Computed values

At the r2SCAN + SOC level, p-type conduction in MgP2Sn (space group I-42d) shows a thermopower S with 1e+18 carriers/cm³ at 600 K of 661 uV/K, a thermopower S with 1e+19 carriers/cm³ at 600 K of 464 uV/K, a thermopower S with 1e+20 carriers/cm³ at 600 K of 276 uV/K and a thermopower S with 1e+21 carriers/cm³ at 600 K of 119 uV/K.
At the r2SCAN + SOC level, electrons in SrLaAuTe2Se (space group Cmcm) (remark: The undoped crystal's own electrons and holes change the coefficient by 10 μV/K or more up to 10¹⁸ per cm³ at 900 K, and the second set's often at heavier doping and lower temperature too. Those values hang on the gap, and on giving electrons and holes the same relaxation time. r2SCAN usually makes a gap too narrow) shows a thermopower S with 1e+18 carriers/cm³ at 600 K of -559 uV/K, a thermopower S with 1e+19 carriers/cm³ at 600 K of -363 uV/K, a thermopower S with 1e+20 carriers/cm³ at 600 K of -182 uV/K and a thermopower S with 1e+21 carriers/cm³ at 600 K of -63 uV/K.
At the HSE06 + SOC level, electrons in MgCdGe2P4 (space group I-4) shows a thermopower S with 1e+18 carriers/cm³ at 600 K of -628 uV/K, a thermopower S with 1e+19 carriers/cm³ at 600 K of -431 uV/K, a thermopower S with 1e+20 carriers/cm³ at 600 K of -244 uV/K and a thermopower S with 1e+21 carriers/cm³ at 600 K of -105 uV/K.
At the r2SCAN + SOC level, p-type conduction in NiAs-type MgSe shows a thermopower S with 1e+18 carriers/cm³ at 600 K of 656 uV/K, a thermopower S with 1e+19 carriers/cm³ at 600 K of 459 uV/K, a thermopower S with 1e+20 carriers/cm³ at 600 K of 271 uV/K and a thermopower S with 1e+21 carriers/cm³ at 600 K of 112 uV/K.
At the HSE06 + SOC level, p-type conduction in InS (space group R-3m) shows a thermopower S with 1e+18 carriers/cm³ at 600 K of 557 uV/K, a thermopower S with 1e+19 carriers/cm³ at 600 K of 360 uV/K, a thermopower S with 1e+20 carriers/cm³ at 600 K of 174 uV/K and a thermopower S with 1e+21 carriers/cm³ at 600 K of 49 uV/K.
According to HSE06 + SOC, p-type conduction in Li2NbO6Ta (space group R3) has a thermopower S with 1e+18 carriers/cm³ at 600 K of 826 uV/K, a thermopower S with 1e+19 carriers/cm³ at 600 K of 628 uV/K, a thermopower S with 1e+20 carriers/cm³ at 600 K of 431 uV/K and a thermopower S with 1e+21 carriers/cm³ at 600 K of 245 uV/K.
According to HSE06 + SOC, holes in MgGe2O5 (space group C2/c) has a thermopower S with 1e+18 carriers/cm³ at 600 K of 792 uV/K, a thermopower S with 1e+19 carriers/cm³ at 600 K of 594 uV/K, a thermopower S with 1e+20 carriers/cm³ at 600 K of 396 uV/K and a thermopower S with 1e+21 carriers/cm³ at 600 K of 205 uV/K.
According to r2SCAN + SOC, p-type conduction in CsO8P2Ta (space group C2/m) (remark: The holes are so heavy that they may hop rather than move in bands, which the calculation assumes) has a thermopower S with 1e+18 carriers/cm³ at 600 K of 786 uV/K, a thermopower S with 1e+19 carriers/cm³ at 600 K of 588 uV/K, a thermopower S with 1e+20 carriers/cm³ at 600 K of 390 uV/K and a thermopower S with 1e+21 carriers/cm³ at 600 K of 195 uV/K.
At the HSE06 + SOC level, p-type conduction in PRhSb (space group P2_1/c) shows a thermopower S with 1e+18 carriers/cm³ at 600 K of 599 uV/K, a thermopower S with 1e+19 carriers/cm³ at 600 K of 410 uV/K, a thermopower S with 1e+20 carriers/cm³ at 600 K of 231 uV/K and a thermopower S with 1e+21 carriers/cm³ at 600 K of 92 uV/K.
At the HSE06 + SOC level, conduction electrons in Ag2F6MgSr (space group P2_1/c) shows a thermopower S with 1e+18 carriers/cm³ at 600 K of -499 uV/K, a thermopower S with 1e+19 carriers/cm³ at 600 K of -304 uV/K and a thermopower S with 1e+20 carriers/cm³ at 600 K of -128 uV/K.
At the r2SCAN + SOC level, conduction electrons in CaCl2-type Br2Ca (space group Pnnm) shows a thermopower S with 1e+18 carriers/cm³ at 600 K of -592 uV/K, a thermopower S with 1e+19 carriers/cm³ at 600 K of -395 uV/K, a thermopower S with 1e+20 carriers/cm³ at 600 K of -215 uV/K and a thermopower S with 1e+21 carriers/cm³ at 600 K of -115 uV/K.
According to HSE06 + SOC, conduction electrons in NASICON-type NaO12P3Zr2 (remark: The electrons are so heavy that they may hop rather than move in bands, which the calculation assumes) has a thermopower S with 1e+18 carriers/cm³ at 600 K of -771 uV/K, a thermopower S with 1e+19 carriers/cm³ at 600 K of -572 uV/K, a thermopower S with 1e+20 carriers/cm³ at 600 K of -374 uV/K and a thermopower S with 1e+21 carriers/cm³ at 600 K of -177 uV/K.